First-principles data

We ran r2SCAN with HSE06 band edges on the S self-interstitial in olivine-type Mg2SiS4 (Pnma) (in the growth that favours it most) and found that its E_f(q = +3, EF = E_VBM) is 0.95 eV, its E_f(q = +2, EF = E_VBM) is 0.30 eV, its E_f(q = +1, EF = E_VBM) is 0.87 eV, its E_f(q = 0, EF = E_VBM) is 1.60 eV, its E_f(q = -1, EF = E_VBM) is 5.15 eV and its E_f(q = -2, EF = E_VBM) is 7.91 eV.

We ran r2SCAN+rVV10 with HSE06 band edges on the Hg self-interstitial in MgHgSe2 (P-4m2) (in the growth that favours it most) (remark: further charges may be stable) and found that its E_f(q = +2, EF = E_VBM) is -0.64 eV, its E_f(q = +1, EF = E_VBM) is 0.83 eV and its E_f(q = 0, EF = E_VBM) is 2.31 eV.

We ran r2SCAN+rVV10 with HSE06 band edges on a Ba-site vacancy in BaS2 (C2/c) (in the growth that favours it most) (remark: further charges may be stable) and found that its E_f(q = +2, EF = E_VBM) is 1.92 eV, its E_f(q = +1, EF = E_VBM) is 1.95 eV, its E_f(q = 0, EF = E_VBM) is 2.46 eV, its E_f(q = -1, EF = E_VBM) is 3.35 eV and its E_f(q = -2, EF = E_VBM) is 4.52 eV.

We ran r2SCAN with HSE06 band edges on As on Se's site in Cu2TiSe3 (C2/m) (site 4i at 0.24 0 0.21, in the growth that favours it most) and found that its E_f(q = 0, EF = E_VBM) is 0.81 eV and its E_f(q = -1, EF = E_VBM) is 0.86 eV.

We ran r2SCAN with HSE06 band edges on Si on Sb's site in AgGeSbO5 (C2/c) (in the growth that favours it most) (remark: further charges may be stable) and found that its E_f(q = 0, EF = E_VBM) is 2.32 eV and its E_f(q = -1, EF = E_VBM) is 3.52 eV.

When Sb on the Ge site in trigonal K2GeF6 (in the growth that favours it most) is calculated with r2SCAN with HSE06 band edges, the E_f(q = +1, EF = E_VBM) is -4.81 eV and the E_f(q = -1, EF = E_VBM) is 6.85 eV.

We ran r2SCAN with HSE06 band edges on a C-on-Al antisite defect in Al5C3N (P63mc) (site 2b at 1/3 2/3 0.08, in the growth that favours it most) (remark: further charges may be stable) and found that its E_f(q = +1, EF = E_VBM) is 1.84 eV and its E_f(q = 0, EF = E_VBM) is 3.44 eV.

When Si on the Ga site in Zn3GaAlSe6 (R3) (in the growth that favours it most) is calculated with r2SCAN with HSE06 band edges, the E_f(q = +1, EF = E_VBM) is -0.62 eV and the E_f(q = -1, EF = E_VBM) is 3.73 eV.